Computed values

With r2SCAN, we obtain for CaRu6P4 [P-6m2] a shear modulus of elasticity of 108 GPa and an elastic modulus of 282 GPa.
Calculations on BaCrF4 [#140] with r2SCAN+U yield a shear modulus of elasticity of 19.1 GPa, an elastic modulus of 51.9 GPa, a Poisson's ratio of 0.36, a density ρ of 4.34 g/cm3, an inverse volume compressibility of 59.5 GPa and a universal anisotropy index A^U of 0.36.
Calculations on BaSr2F7 [#12] with r2SCAN yield a shear modulus of elasticity of 20.2 GPa, an elastic modulus of 54.4 GPa, a Poisson's ratio of 0.35, a density ρ of 4.19 g/cm3, an inverse volume compressibility of 59.4 GPa and a universal anisotropy index A^U of 1.8.
Calculations on Sc16O15 [#166] with r2SCAN yield a shear modulus of elasticity of 99.0 GPa, an elastic modulus of 251 GPa, a Poisson's ratio of 0.27, a density ρ of 4.52 g/cm3, an inverse volume compressibility of 181 GPa and a universal anisotropy index A^U of 0.21.
With r2SCAN, we obtain for Ca4Mg4Fe3H22 [#215] a shear modulus of elasticity of 47.8 GPa, an elastic modulus of 116 GPa, a Poisson's ratio of 0.21, a density ρ of 2.54 g/cm3, an inverse volume compressibility of 65.9 GPa and a universal anisotropy index A^U of 0.01.
With r2SCAN+rVV10, we obtain for AuInTe2 [#135] a shear modulus of elasticity of 16 GPa and an elastic modulus of 40 GPa.
With r2SCAN+rVV10, we obtain for K4P3 [#63] a shear modulus of elasticity of 13.6 GPa, an elastic modulus of 33.6 GPa, a Poisson's ratio of 0.24, a density ρ of 2.02 g/cm3, an inverse volume compressibility of 20.9 GPa and a universal anisotropy index A^U of 0.47.
With r2SCAN+rVV10, we obtain for La3AuS6 [#2] a shear modulus of elasticity of 19.9 GPa, an elastic modulus of 53.8 GPa, a Poisson's ratio of 0.35, a density ρ of 5.23 g/cm3, an inverse volume compressibility of 56.3 GPa and a universal anisotropy index A^U of 2.3.